Computed values

DFT (PBEsol) run on FrHgCu2S2 (C2/m), on the lattice of FrAuCu2S2 finished: density of states within about 0.2 eV of the Fermi level = 0.453 states/eV per atom, shear modulus (Hill average) = 6.42 GPa, Young's modulus (Hill average) = 16.93 GPa, Poisson's ratio (Hill average) = 0.318, longitudinal speed of sound in a polycrystal = 1.988 km/s, transverse speed of sound in a polycrystal = 1.027 km/s
DFT (r2SCAN) run on TiCu2Ag2Al (Amm2) finished: energy of formation = -0.08 eV per atom
HSE06 + SOC run on ScAlCO (P6_3mc), hole transport finished: highest power factor over relaxation time (600 K) = 35 ×10¹⁰ W/(m K² s), highest power factor over relaxation time (900 K) = 58 ×10¹⁰ W/(m K² s)
DFT (PBEsol) run on Sc3GaN (Pm-3m) finished: resistivity at 300 K = 20.1 μΩ cm
PET-OMat-S (machine-learned potential) run on HfPdPb (Pnma) (remark: without LO-TO splitting) finished: top optical phonon = 169 cm⁻¹
r2SCAN0 run on Cd3ZnSe3Te (Cm), at 4.5 GPa finished: calculated band gap = 2.45 eV
MACE-MPA-0 (machine-learned potential) run on AgCu2SbTe4 (I-42m), -1.5% biaxial strain in the (110) plane finished: lowest optical phonon at the zone centre (negative if imaginary) = 37.33 cm⁻¹
r2SCAN+rVV10 run on Ac4Si2Cl3 (P-3m1) finished: energy of formation = -1.66 eV per atom
PET-OMat-S (machine-learned potential) run on spinel CdIn2O4 (Fd-3m), +1% uniaxial strain along [001], other dimensions held finished: lowest optical phonon at the zone centre (negative if imaginary) = 81.45 cm⁻¹
DFT (r2SCAN) run on LaTc2Si2B (P4/mmm) finished: energy of formation = -0.68 eV per atom
r2SCAN with HSE06 band edges run on NdOCl (P4/nmm), Cl vacancy, in the growth that favours it most (remark: further charges may be stable) finished: formation energy with Fermi level at valence band top (charge +1) = -4.20 eV, formation energy with Fermi level at valence band top (charge 0) = 0.47 eV, formation energy with Fermi level at valence band top (charge -1) = 5.79 eV
DFT (r2SCAN) run on VPd6Cu (P4/mmm) finished: resistivity times mean free path along worst axis = 19.8 ×10⁻¹⁶ Ω m²
r2SCAN+rVV10 run on C22H10Br2F4 (P-1) finished: elastic constant (C44) = 7.8 GPa, elastic constant (C55) = 4.0 GPa, elastic constant (C66) = 2.7 GPa, elastic constant (C14) = -2.1 GPa, elastic constant (C15) = -1.5 GPa, elastic constant (C16) = -0.3 GPa
hybrid DFT (HSE06) run on Zn4TeSe3 (R3m), Li on Zn's site, site 3a at 0 0 0.75 finished: transition level above valence band (0/-1) = 0.08 eV, transition level below conduction band (0/-1) = 1.44 eV
r2SCAN+rVV10 run on Al0.89Si0.11O0.7N0.57 glass (remark: a learned potential made the glass) finished: density = 3.126 g/cm³, Young's modulus = 198.931 GPa, mean coordination of the cations = 4.218, mean bond length = 1.830 Å, formation energy = -2.295 eV/atom
r2SCAN+U run on Ba2MnUO6 (Fm-3m) finished: bulk modulus = 115 GPa